Computed values

formula; space group; theory; result
AuAgSb4; P2/m, monoclinic; DFT (PBEsol); "unit cell volume (6 atoms) 146.1 Å³; volume per atom 24.35 Å³"
Fe4Pd4Pt5; I4/m; DFT (PBEsol); unit cell volume (Z = 2) 363.4 Å³
Pb5C2Ge3; Cm; DFT (PBEsol); "unit cell volume 513.7 Å³; number of atoms in the cell 20; volume per atom 25.69 Å³"
Cu2ZnGeSe4; Fmm2, orthorhombic; DFT (PBEsol); "unit cell volume (32 atoms) 688.2 Å³; volume per atom 21.51 Å³"
SnGe3Se4; Pm, monoclinic; rev-vdW-DF2; unit cell volume (8 atoms) 195.3 Å³
Nb2InB2; Cmmm, orthorhombic; AM05; "unit cell volume (Z = 2) 135.2 Å³; volume per atom 13.52 Å³"
LiCr4Mn3O12; Im-3; PBE+U; unit cell volume (Z = 2) 407.6 Å³
PtRu; R-3m; OFR2; "unit cell volume (hexagonal axes) 85.46 Å³; number of atoms in the cell 6; volume per atom 14.24 Å³"
AlBN2; R3m, rhombohedral; MACE-MPA-0 (machine-learned potential); unit cell volume (hexagonal axes, Z = 3) 99.68 Å³
La2I5; P21/m, monoclinic; r2SCAN meta-GGA; "unit cell volume 581.8 Å³; number of formula units Z 2"
Ba3Sr2Ti5O15; C2/m, monoclinic; DFT (PBE); "unit cell volume 634.0 Å³; number of formula units Z 2; volume per atom 12.68 Å³"
NaBC; P-6m2; HSEsol; unit cell volume (Z = 1) 27.99 Å³
Mg5Cd3Te8; P222, orthorhombic; WC; unit cell volume (16 atoms) 537.5 Å³
Cd2Zn2S3Se; Pm, monoclinic; RPBE; "unit cell volume 196.5 Å³; number of formula units Z 1"
Co2Fe; C2/c, monoclinic; EAM (force field); "unit cell volume 134.7 Å³; number of formula units Z 4; volume per atom 11.23 Å³"
BaSrP4O12; P2/m, monoclinic; DFT (PBEsol); "unit cell volume 205.9 Å³; number of formula units Z 1; volume per atom 11.44 Å³"